Computed values

## HRhTe$_{2}$ (Pmn2$_{1}$, orthorhombic)
r²SCAN+D3(BJ) results
minimum optical phonon frequency ω$_{min}$ at the Γ point (imaginary modes negative): 37.01 cm-1

## Al$_{4}$Y$_{2}$Ba$_{6}$O$_{15}$ (P2/c, monoclinic)
DFT (r2SCAN) results
oxygen 2p occupation number per atom: 5.3
normalized first moment of the occupied O 2p projected density of states about the VBM: -1.47 eV

## CaAg2ZnF8 (P-1)
r²SCAN and HSE06 results
maximum polar-mode LO frequency ω$_{LO}$: 553 cm-1

## UCoBa$_{2}$O$_{6}$ (Fm-3m, cubic)
r²SCAN+U results
barium electric field gradient (V$_{zz}$): 0.38 ×10²¹ V/m²
EFG asymmetry parameter η at the Ba site: 0.01
absolute value of eQV_zz/h at the barium nucleus: 2.17 MHz
highest zero-field quadrupole resonance frequency of the Ba nuclei: 1.09 MHz
cobalt electric field gradient (V$_{zz}$): 9.65 ×10²¹ V/m²
EFG asymmetry parameter η at the Co site: 0.00

## InLaBa$_{2}$Se$_{5}$ (Cmc2$_{1}$, orthorhombic)
r²SCAN+rVV10 and r²SCAN results
Fröhlich α (electrons): 1.16
electron polaron stabilization energy: 25 meV
m*$_{pol}$ (electron): 0.30 mₑ
⟨ħω_LO⟩: 21 meV

## Sn$_{2}$In$_{2}$Ba$_{3}$ (C2/m, monoclinic)
DFT (r2SCAN) results
ratio of absorption cross-section to particle volume for a small sphere suspended in water at wavelengths of 400 to 700 nm: 16 μm²/μm³
ratio of absorption cross-section to particle volume for a small sphere suspended in water at wavelengths of 700 to 1350 nm: 6.1 μm²/μm³

## ZnSiSe$_{3}$ (Cm, monoclinic)
hybrid DFT (HSE06) results
computed E$_{g}$ (direct): 1.39 eV

## C$_{11}$H$_{15}$CuN$_{3}$O$_{5}$ (P-1, triclinic)
r²SCAN+rVV10 results
d$_{NN}$(N–Cu): 1.90 Å